Simulation summary

r2SCAN predicts that orthorhombic La2ScAg (#44) has an interband ε2 (0.5 eV) of 108, an interband ε2 (0.75 eV) of 62, an interband ε2 (1 eV) of 42, an interband ε2 (1.25 eV) of 30, an interband ε2 (1.5 eV) of 22 and an interband ε2 (2 eV) of 19. r2SCAN gives tetragonal Sr2Cu4GaGe3 (#115) an interband ε2 (3 eV) of 7.1 and an interband ε2 (5 eV) of 7.5. r2SCAN predicts that orthorhombic Ba3Ag2In (#65) has an interband ε2 (3 eV) of 7.8 and an interband ε2 (5 eV) of 4.3. r2SCAN predicts that tetragonal Sr3LaMg4 (#123) has an interband ε2 (3 eV) of 6.6 and an interband ε2 (5 eV) of 2.2. r2SCAN gives cubic Au12Ge (#204) an interband ε2 (0.5 eV) of 124, an interband ε2 (0.75 eV) of 69, an interband ε2 (1 eV) of 53, an interband ε2 (1.25 eV) of 26, an interband ε2 (1.5 eV) of 17 and an interband ε2 (2 eV) of 15. r2SCAN+rVV10 gives monoclinic Y4GaSbTe2 (#10) an interband ε2 (0.5 eV) of 32, an interband ε2 (0.75 eV) of 22, an interband ε2 (1 eV) of 16, an interband ε2 (1.25 eV) of 13, an interband ε2 (1.5 eV) of 11 and an interband ε2 (2 eV) of 8.0. r2SCAN gives tetragonal Mg2TiPt9 (#123) an interband ε2 (0.5 eV) of 28, an interband ε2 (0.75 eV) of 37, an interband ε2 (1 eV) of 35, an interband ε2 (1.25 eV) of 37, an interband ε2 (1.5 eV) of 34 and an interband ε2 (2 eV) of 46. r2SCAN gives Y2Rh4Sn3 (Cmce) an interband ε2 (3 eV) of 11 and an interband ε2 (5 eV) of 8.5. r2SCAN gives monoclinic Mg3PtSn (#12) an interband ε2 (3 eV) of 13 and an interband ε2 (5 eV) of 4.3. r2SCAN predicts that orthorhombic MgCu2Al5 (#71) has an interband ε2 (3 eV) of 13 and an interband ε2 (5 eV) of 4.0. r2SCAN predicts that YMg8Ni4 (I4/mmm) has an interband ε2 (0.5 eV) of 143, an interband ε2 (0.75 eV) of 59, an interband ε2 (1 eV) of 29, an interband ε2 (1.25 eV) of 20, an interband ε2 (1.5 eV) of 17 and an interband ε2 (2 eV) of 16. r2SCAN predicts that tetragonal BaAgInGe2 (#119) has an interband ε2 (3 eV) of 18 and an interband ε2 (5 eV) of 6.1. r2SCAN gives Y2RuZn (P4/mmm) an interband ε2 (0.5 eV) of 4.8, an interband ε2 (0.75 eV) of 8.6, an interband ε2 (1 eV) of 29, an interband ε2 (1.25 eV) of 22, an interband ε2 (1.5 eV) of 19 and an interband ε2 (2 eV) of 18. r2SCAN predicts that Ta2Ni3Zn (P63/mmc) has an interband ε2 (0.5 eV) of 93, an interband ε2 (0.75 eV) of 86, an interband ε2 (1 eV) of 60, an interband ε2 (1.25 eV) of 41, an interband ε2 (1.5 eV) of 37 and an interband ε2 (2 eV) of 27. r2SCAN predicts that Pd5Cu4Al (P4/mmm) has an interband ε2 (3 eV) of 9.2 and an interband ε2 (5 eV) of 4.8. r2SCAN predicts that orthorhombic Zr3GaP (#63) has an interband ε2 (0.5 eV) of 64, an interband ε2 (0.75 eV) of 49, an interband ε2 (1 eV) of 32, an interband ε2 (1.25 eV) of 24, an interband ε2 (1.5 eV) of 20 and an interband ε2 (2 eV) of 16.